DFT results

Task: estimate the DFT-LDA result for NbTl2Br4I2 in I4/mmm, #139.
Answer: average DOS within approximately ±0.2 eV of the Fermi level 0.950 states/eV per atom

Task: estimate the r2SCAN meta-GGA result for the (210) IrNb3 surface in Pm-3n, #223.
Answer: WF 4.1 eV

Task: estimate the r2SCAN meta-GGA result for ScCaF5 in C2/c, #15.
Answer: band gap pressure coefficient 44.3 meV/GPa, theoretical hydrostatic deformation potential of the gap (dE_g/dlnV) -3.25 eV, theoretical rate of change of the minimum vertical gap with the natural logarithm of volume -2.92 eV and modulus of hydrostatic compression 73.4 GPa

Task: estimate the MACE-MPA-0 (machine-learned potential) result for Al5Ir4W in P4/mmm, #123.
Answer: softest optical mode frequency at q = 0 (negative if unstable) 58.28 cm⁻¹

Task: estimate the r2SCAN meta-GGA result for the (010) La2PbO5 surface in Pnma, #62.
Answer: surface energy per unit area 0.8 J m⁻²

Task: estimate the r2SCAN meta-GGA result for double perovskite TaScBa2O6.
Answer: εs 38

Q: What does r2SCAN meta-GGA give for Zn4Pt in I4/m, #87?
A: The imaginary part of the interband dielectric function at 3 eV is 13 and the imaginary part of the interband dielectric function at 5 eV is 8.0.

Q: What does GW (G0W0@r2SCAN) give for Pd2P2O7 in C2/c (start: r²SCAN)?
A: The theoretical band gap is 3.0 eV.

Q: What does GGA-PBEsol give for YPdIn in P-62m?
A: The atomic volume is 21 A^3/atom.

Q: What does MACE-MPA-0 (machine-learned potential) give for NiSrH6 in R-3m, #166?
A: The softest optical mode frequency at q = 0 (negative if unstable) is 79.30 cm⁻¹.

Task: estimate the HSE06 hybrid DFT result for RhNiCa2O6 in C2/m, #12.
Answer: theoretical band gap 1.0 eV

Q: What does r2SCAN meta-GGA give for ordered Sr0.5Ca0.5Zn in Pmc21, #26?
A: The shear modulus μ is 12 GPa and the modulus of elasticity in tension is 33 GPa.

Task: estimate the r2SCAN+SOC result for hexagonal tungsten silicide in P6222, #180.
Answer: theoretical energy of the lowest unoccupied state relative to the highest occupied state 0.104 eV

Q: What does HSE06 hybrid DFT give for orthorhombic platinum monosilicide?
A: The theoretical band gap is 0.0 eV.
In experiments on it, the band gap is 0 eV (B31, a metal, no gap).

Task: estimate the r2SCAN+U+rVV10 shifted to the HSE06 gap result for VPaI6 in P-31m, #162.
Answer: theoretical absorption onset energy minus bandgap 0.06 eV, E_onset (direct absorption, α = 10/μm) 3.93 eV, absorption coefficient at 589 nm from direct transitions 0.00 per μm and ideal solar cell efficiency for a 0.5 μm thick absorber with direct absorption only 4.5 %

Task: estimate the r2SCAN+rVV10 result for Tl2GeBr4 in C2/m, #12.
Answer: shortest Ge–Br bond length 2.78 angstrom and shortest Tl–Br bond length 3.32 angstrom